First-principles data

At the DFT (r2SCAN) level, Ba2Rh3AuSn4 [P-4m2] shows a density of states at the Fermi level with spin-orbit coupling of 0.63 per eV per atom. At the r²SCAN+rVV10 level, Rb3NaAg2Bi2 [Pm] shows a valence-band hole effective mass at an angle of 3° to the reciprocal axis c* of 1.6 m_0, a mh* along b of 2.6 m_0 and a hole effective mass mh* at 3° from [100] of 5.2 m_0. At the DFT (r2SCAN) level, SrPd2Al3 [Cmcm] shows an imaginary dielectric function ε2 (interband only) at 3 eV of 11 and an imaginary dielectric function ε2 (interband only) at 5 eV of 5.8. At the r²SCAN with HSE06 band edges level, an interstitial Mo atom (Mo(i)) in rhombohedral yttrium oxide fluoride [R-3m] (remark: further charges may be stable) shows an unpaired electron number in the q = 0 state of 0.00. According to DFT (r2SCAN), La2HfPd9 [P4/mmm] has a L* of 80, a colour parameter a* of -3, a b* coordinate in CIELAB colour space of 2 and a CIE 1976 a,b chroma of 4. At the PET-MAD-S 1.6 (machine-learned potential) level, orthorhombic PtSi [Pnma] (+6.75% shear strain between [010] and [100]) (remark: without LO-TO splitting) shows a highest optical phonon frequency at Γ of 390 cm-1. According to DFT (r2SCAN), a CaScIrO6(0001) slab [P-31c] (top layer Ca, then 3 O) has an electron work function of 5.71 eV. According to r²SCAN+rVV10, P63/mmc C(0001) on I41/amd TiO2(101) (remark: this method failed a lab check: work of separation) has a work per unit area to separate the interface into two free surfaces of 0.329 J m⁻². According to DFT (r2SCAN), TaPd2Au [Pmmm] has a real permittivity ε′ at 633 nm of 5.8 and an imaginary relative permittivity (2nk) at 633 nm of 21. At the DFT (r2SCAN) level, CaAu2Al2 [P4/nmm] shows a spectral width of the hyperbolic regime of 0.00 eV and a mean imaginary part of the interband dielectric function from 800 to 2500 nm of 48. At the DFT (r2SCAN) level, BaHf4N6 [Cmcm] shows a 5p-projected electron count per Ba site in the occupied bands of 5.9, a mean energy of the filled barium 5p states measured from the valence band edge of -11.45 eV, a 5d-projected electron count per Hf site in the occupied bands of 2.1, a mean energy of the filled hafnium 5d states measured from the valence band edge of -3.29 eV, a 2p-projected electron count per N site in the occupied bands of 4.3 and a mean energy of the filled nitrogen 2p states measured from the valence band edge of -2.65 eV. At the DFT (r2SCAN) level, Sc8CP3S4 [R-3m] shows a C-site Vzz of 0.15 ×10²¹ V/m², an asymmetry parameter of the electric field gradient at C of 0.00, a P-site Vzz of 0.25 ×10²¹ V/m² and an asymmetry parameter of the electric field gradient at P of 0.68. According to DFT (r2SCAN), CuMgInF6 [P4_2nm] has a computed bandgap energy of 0.00 eV. According to r²SCAN+rVV10, CsLiAuSb [R3m] has a solar absorptance at zero transmittance of 66 %, a visible light transmittance of a 10 nm film of 41 %, a spectral width of the hyperbolic regime of 0.00 eV and a mean imaginary part of the interband dielectric function from 800 to 2500 nm of 6.7. At the r²SCAN + spin-orbit coupling level, NiRhCuZn [F-43m] shows an orbital magnetic moment of nickel with spins along the a axis of 0.029 Bohr magnetons and an orbital magnetic moment of rhodium with spins along the a axis of 0.017 Bohr magnetons. At the hybrid DFT (HSE06) level, a Sn-for-Ga substitution (Sn(Ga)) (site 2 of 2) in InGa2BP4 [R3m] (sublattice concentration 1/8) (remark: doubtful) shows a computed largest gap near EF of 0.941 eV. According to DFT (r2SCAN), Ca7Mg6Si14 [P6/mmm] (remark: metallic, and in good metals electrons carry most of the heat) has a Pugh's ratio B/G of 1.36, a speed of sound (longitudinal) of 6.99 km s⁻¹, a vt of 4.26 km s⁻¹, an average sound velocity of 4.71 km s⁻¹, a Debye temperature (ΘD) of 496 K and a minimal lattice thermal conductivity (k_min) of 1.1 W/mK. According to r²SCAN+rVV10, InAl2As3 [Cc] has an In phonon band center of 125 cm-1, an Al phonon band center of 301 cm-1 and an As phonon band center of 176 cm-1. According to r²SCAN+rVV10, Rb8O3F2 [C2/m] has a Rb–O nearest-neighbor distance of 2.66 Å and a Rb–F nearest-neighbor distance of 2.85 Å. According to DFT (r2SCAN), Sc2SnO [R-3m] (remark: doubtful) has a ħω_p,c of 2.683 eV and an out-of-plane (c-axis) ρλ product of 41.93 10⁻¹⁶ Ω m². At the hybrid DFT (HSE06) level, an Ag-on-Ga antisite (Ag(Ga)) in chalcopyrite silver gallium diselenide shows a (0/-) level relative to the valence band maximum of 0.45 eV, a (0/-) level's depth below the conduction band minimum of 0.95 eV, a (-/2-) level relative to the valence band maximum of 0.90 eV and a (-/2-) level's depth below the conduction band minimum of 0.50 eV. According to DFT-LDA, HfCuGaAl [Pmmm] has a density of electronic states g(E) within roughly 0.2 eV on either side of the Fermi level of 0.326 states/eV per atom and an average Fermi velocity of 6.446 10⁵ m/s. According to r²SCAN+rVV10, Sc4Sb2S9 [C2/m] has an average volume per atom of 23.0 Å3/atom. At the r²SCAN with HSE06 band edges level, a Tb-for-Hf substitution (Tb(Hf)) in scheelite hafnium germanate shows a zero-phonon line for electron capture in charge state 0 of 5.23 eV, a reorganization energy for electron capture by the q = 0 defect of 1.32 eV, an average phonon energy for electron capture in charge state 0 of 59 meV, a lower bound on the Huang–Rhys factor S for electron capture in charge state 0 of 22.5, a classical barrier for nonradiative electron capture in the 0 charge state of 2.88 eV and a vertical emission energy for radiative electron capture by the 0 state of 3.91 eV. According to hybrid DFT (HSE06), a BaTiRuO6(0001) slab [P312] (top layer a half layer of Ba, then 3 O, from the bulk band edges) has a surface ionization potential (IP) of 4.65 eV. At the DFT (r2SCAN) level, AgZnCr4Se8 [F-43m] (at 300 K) shows a phonon frequency below which 50% of the heat is carried of 33 cm-1 and a phonon frequency below which 90% of the heat is carried of 100 cm-1. At the r²SCAN+U level, YCu3O4 [Pm-3n] shows an asymmetry parameter of the electric field gradient at O of 0.00, an O quadrupolar coupling constant CQ (absolute value) of 3.26 MHz and a highest-frequency O NQR line of 0.977 MHz. At the DFT (r2SCAN) level, V4CuAlC2 [P-6m2] shows a bulk modulus of 190 GPa. According to hybrid DFT (HSE06), Rb2Yb2SbP [P4mm] has a computed Eg (direct) of 1.69 eV, a computed band gap including spin-orbit coupling of 1.12 eV and a computed lowest direct energy gap with spin–orbit effects of 1.18 eV. At the DFT (r2SCAN) level, BaCaRh6Ge4 [P6/mmm] (remark: doubtful: the cell and its end members may not have kept one structure) shows an E_mix (ref. BaRh3Ge2 and CaRh3Ge2, both P6/mmm) of 13.96 meV atom⁻¹. According to DFT (r2SCAN), SrMg15O16 [Im-3m] has a magnetic moment of 0.00 Bohr magnetons per atom. At the DFT (r2SCAN) level, Co2SbAs [Pmmn] shows a C44 of 95.7 GPa, a C55 of 46.8 GPa and a C66 of 97.0 GPa.